{"formula": "NaV3Cl8", "sg": "R-3m", "xc": "r2SCAN+U+rVV10", "hull distance [meV/atom]": 17, "density of states at the Fermi level [per eV per atom]": 0.24, "unrenormalised electronic heat capacity coefficient [mJ/(mol K²)]": 6.8, "theoretical density [g/cm3]": 2.85}
{"formula": "Ca3Ag3Al", "sg": "C2/m", "xc": "r2SCAN meta-GGA", "hull distance [meV/atom]": 33, "cohesive energy (E_coh) [eV/atom]": 2.93, "density of states at the Fermi level [per eV per atom]": 0.60, "unrenormalised electronic heat capacity coefficient [mJ/(mol K²)]": 9.94, "theoretical density [g/cm3]": 4.41}
{"formula": "Cu7Ag3", "sg": "P4/mmm", "xc": "r2SCAN meta-GGA", "hull distance [meV/atom]": 50, "cohesive energy (E_coh) [eV/atom]": 3.54, "density of states at the Fermi level [per eV per atom]": 0.30, "unrenormalised electronic heat capacity coefficient [mJ/(mol K²)]": 7.0, "theoretical density [g/cm3]": 9.65}
{"formula": "VAl", "sg": "Pmma", "xc": "r2SCAN meta-GGA", "hull distance [meV/atom]": 79, "cohesive energy (E_coh) [eV/atom]": 4.40, "density of states at the Fermi level [per eV per atom]": 0.61, "unrenormalised electronic heat capacity coefficient [mJ/(mol K²)]": 2.86, "theoretical density [g/cm3]": 4.51}
{"formula": "LiPuCo2P2", "sg": "P-3m1", "xc": "r2SCAN meta-GGA", "hull distance [meV/atom]": 10, "cohesive energy (E_coh) [eV/atom]": 4.36, "density of states at the Fermi level [per eV per atom]": 0.42, "unrenormalised electronic heat capacity coefficient [mJ/(mol K²)]": 6.00, "theoretical density [g/cm3]": 8.82, "formation enthalpy with spin-orbit coupling [eV/atom]": -0.852}
{"formula": "ScZrIn", "sg": "P6_3/mmc", "xc": "r2SCAN meta-GGA", "hull distance [meV/atom]": 1, "cohesive energy (E_coh) [eV/atom]": 4.46, "density of states at the Fermi level [per eV per atom]": 0.39, "unrenormalised electronic heat capacity coefficient [mJ/(mol K²)]": 2.79, "theoretical density [g/cm3]": 6.11}
{"formula": "La2Al3Ge", "sg": "R-3m", "xc": "r2SCAN meta-GGA", "hull distance [meV/atom]": 109, "cohesive energy (E_coh) [eV/atom]": 4.32, "density of states at the Fermi level [per eV per atom]": 0.47, "unrenormalised electronic heat capacity coefficient [mJ/(mol K²)]": 6.60, "theoretical density [g/cm3]": 5.40}
{"formula": "ScZn11", "sg": "I4_1/amd", "xc": "r2SCAN meta-GGA", "hull distance [meV/atom]": 21, "cohesive energy (E_coh) [eV/atom]": 1.84, "density of states at the Fermi level [per eV per atom]": 0.22, "unrenormalised electronic heat capacity coefficient [mJ/(mol K²)]": 6.2, "theoretical density [g/cm3]": 7.11}